BiPd₁₂Mg₃ in No. 123 by DFT (r2SCAN) -> plasma energy 3.57 eV, rms Fermi velocity ⟨v_F²⟩^(1/2) 3.28 ×10⁵ m/s, ρ0 × λ 16.3 ×10⁻¹⁶ Ω m², minimum plasma frequency 3.28 eV, plasma frequency along the direction where it is highest 3.71 eV, resistivity–mean free path product along the best axis 14.3 ×10⁻¹⁶ Ω m²
Sr₃Te₂S in No. 164, (101̄1) surface plane, top layer half a layer of S, then Sr, from the bulk band edges by hybrid DFT (HSE06) -> surface electron affinity χ 2.62 eV